compound & symmetry & functional & theoretical band gap [eV] \\
\hline
CuLa$_2$Rh & Amm2, No. 38 & DFT (r2SCAN) & 0.00 \\
Sr2MgNi3As4 & P-4m2 & hybrid DFT (HSE06) & 0.00 \\